First-principles data

TaAg3Pt in Cm, No. 8 | GGA-PBEsol (remark: doubtful: the cell and its end members may not have kept one structure) | energy of mixing from TaAg4 and TaPt4 in the I4/m structure -125.4 meV/atom